formula, space group, system, method, remark, result
triplite lithium copper fluorosulfate, -, -, r2SCAN meta-GGA, -, average on-site force constant of Li 39 N/m; average on-site force constant of Cu 213 N/m; average on-site force constant of S 1216 N/m; average on-site force constant of O 370 N/m; average on-site force constant of F 111 N/m
La4O4SSe2, Amm2, temperature: 300, HSE06 hybrid DFT, -, "HSE06 BTE lattice thermal conductivity κ_L in the best-conducting direction at 300 K 5.19 W/m-K; Tr(κ_L)/3 of the isotope-pure crystal at 300 K from the phonon Boltzmann equation with HSE06 3.72 W/m-K; four-phonon scattering rate normalized to the total rate for heat-carrying phonons at 300 K (BTE at the HSE06 level) 7.2 %; mean free path above which phonons carry half of the heat at 300 K (Boltzmann transport, HSE06) 12.1 nm; lattice thermal conductivity κ_a at 300 K (Boltzmann transport, HSE06 hybrid functional) 3.87 W/m-K; HSE06 phonon thermal conductivity in the b direction at 300 K from Boltzmann transport theory 5.19 W/m-K"
B15Cu16MnS32, P-4, -, r2SCANh, -, theoretical band-gap energy 0.00 eV
GeS4Te, P2/m, fixed SnTeS4 cell, rev-vdW-DF2, -, "near-Fermi-level density of states (DOS, window half-width ≈ 0.2 eV) 0.103 states/eV per atom; Voigt–Reuss–Hill shear modulus 14.97 GPa; VRH-averaged elastic modulus E 36.61 GPa; VRH Poisson's ratio 0.223"
Co5MoPtTa, Amm2, -, EAM (force field), doubtful: it relaxed to a cell whose proportions differ from the given one's by over 8%, bulk modulus K 170 GPa
Cl4GdRb, P2/c, -, r2SCAN+rVV10 shifted to the HSE06 gap, -, refractive index at 589 nm at 18° to the c axis 1.62; refractive index along the b axis at 589 nm 1.64; index of refraction at 27° to the a-axis for a wavelength of 589 nm 1.66
Al4ScY3, P4/mmm, "(110) face, thickness t = 9.9 Å", PET-OMat-S (machine-learned potential), -, surface energy γ 1.08 J/m^2
Zr3PdPtAuZn3, P-6, -, r2SCAN meta-GGA, -, electron occupation of the 4d subshell per zirconium atom 3.2; normalized first moment of the occupied Zr 4d projected density of states about E_F -2.38 eV; electron occupation of the 4d subshell per palladium atom 9.2; normalized first moment of the occupied Pd 4d projected density of states about E_F -3.93 eV; electron occupation of the 5d subshell per platinum atom 8.9; normalized first moment of the occupied Pt 5d projected density of states about E_F -4.21 eV
Cs2F7I, C2/c, -, HSE06 hybrid DFT, -, theoretical minimum vertical gap between the valence and conduction bands 5.02 eV; theoretical band gap with SOC 4.80 eV; theoretical smallest same-k valence-to-conduction gap with SOC 4.83 eV
Y6SbTe5, C2/m, -, r2SCAN+rVV10, -, electronic density of states N(E_F) with SO coupling 0.50 per eV per atom
Ag2BeSiS4, I-4, -, HSE06 hybrid DFT, -, theoretical minimum vertical gap between the valence and conduction bands 3.56 eV; theoretical band gap with SOC 3.42 eV
B2BaS4, Cc, -, r2SCAN meta-GGA, -, ∂E_g/∂p -40.1 meV/GPa; theoretical volumetric deformation potential of the energy gap 1.10 eV; theoretical slope of the minimum direct gap vs. ln(V/V_0) 2.22 eV; bulk modulus B 27.5 GPa